Simulation summary

1. TiNi2Pd (P4/mmm): MACE-MPA-0 (machine-learned potential) unit-cell volume (Z = 1) 51.96 Å³
2. ZnMoO4 (I-4): r2SCAN unit-cell volume 298.8 Å³, number of atoms in the cell 12
3. LaLuO3 (Pnma): r2SCAN unit-cell volume (20 atoms) 294.6 Å³
4. K2MnAuF8 (C2/m): r2SCAN+U+rVV10 unit-cell volume (24 atoms) 389.8 Å³, volume per atom 16.24 Å³
5. chromium sulfide Cr2S3 (#148): LDA unit-cell volume (hexagonal axes, 30 atoms) 444.8 Å³
6. rhombohedral K2Sn2O3 (#166): PBE unit-cell volume (hexagonal axes) 471.7 Å³, number of atoms in the cell 21, volume per atom 22.46 Å³
7. In3B5N8 (#156): LDA unit-cell volume (16 atoms) 176.4 Å³
8. Mg-Ni-Ga compound Mg2Ni9Ga8 (#166): r2SCAN unit-cell volume (hexagonal axes, Z = 3) 760.4 Å³, volume per atom 13.34 Å³
9. SnGe6SeTe6 (#8): PBE unit-cell volume 790.7 Å³, number of atoms in the cell 28
10. lithium palladium phosphide Li2PdP (#160): r2SCAN unit-cell volume (hexagonal axes, 12 atoms) 177.2 Å³
11. magnesium titanium oxide Mg2TiO4 (#12): r2SCAN unit-cell volume 162.3 Å³, number of formula units Z 2
12. GaIn3As2BiSb (#8): PBEsol unit-cell volume (16 atoms) 488.6 Å³
13. Ag16CuBe7Ge8S32 (#82): r2SCAN unit-cell volume (128 atoms) 2546 Å³, volume per atom 19.89 Å³
14. Ca-Ag compound CaAg5 (#216): HSE06 unit-cell volume (Z = 4) 493.4 Å³
15. Sn2ClF7 (#99): r2SCAN+rVV10 unit-cell volume (Z = 1) 157.3 Å³, volume per atom 15.73 Å³
16. TiSb12O20 (I23): r2SCAN unit-cell volume 997.3 Å³, number of atoms in the cell 66, volume per atom 15.11 Å³
17. Y2SbS (#166): r2SCAN unit-cell volume (hexagonal axes, 12 atoms) 304.1 Å³, volume per atom 25.34 Å³
18. cubic Rb2TeBr6: HSEsol unit-cell volume 1230 Å³, number of atoms in the cell 36, volume per atom 34.17 Å³
19. CdI2-type GeI2 (P-3m1): r2SCAN+rVV10 unit-cell volume (Z = 1) 106.5 Å³, volume per atom 35.50 Å³
20. aluminum phosphide AlP (#107): LDA unit-cell volume 68.19 Å³, number of formula units Z 2
21. Ge4S5 (I4/m): r2SCAN+rVV10 unit-cell volume 349.0 Å³, number of atoms in the cell 18, volume per atom 19.39 Å³
22. W-Ru-Ir compound W2Ru5Ir (#38): HSEsol+SOC unit-cell volume (Z = 2) 218.2 Å³
23. CaCu6As2 (P4/mmm): r2SCAN unit-cell volume (Z = 1) 136.7 Å³
24. yttrium rhodium platinum germanide Y4RhPt6Ge6 (#229): r2SCAN unit-cell volume (34 atoms) 607.6 Å³
25. iron boride FeB (#63): PET-OMat-S (machine-learned potential) unit-cell volume (8 atoms) 63.74 Å³
26. Ba2WTeO8 (#82): LAK unit-cell volume 413.8 Å³, number of formula units Z 2
27. scandium cobalt tin silicide Sc2Co5SnSi2 (#127): r2SCAN unit-cell volume (Z = 2) 275.0 Å³, volume per atom 13.75 Å³
28. iron oxide FeO (#225): rev-vdW-DF2 unit-cell volume 76.88 Å³, number of atoms in the cell 8
29. strontium rhenium oxide SrReO3 (#74): r2SCAN unit-cell volume (20 atoms) 250.0 Å³
30. zirconium molybdenum chromium nitride ZrMo2CrN4 (#156): r2SCAN unit-cell volume 82.78 Å³, number of formula units Z 1
31. strontium zirconium tin oxide Sr2ZrSnO6 (#87): MACE-MPA-0 (machine-learned potential) unit-cell volume (Z = 2) 280.7 Å³, volume per atom 14.04 Å³
32. beryllium cobalt oxide BeCo2O4 (#62): r2SCAN+U+rVV10 unit-cell volume (Z = 4) 225.7 Å³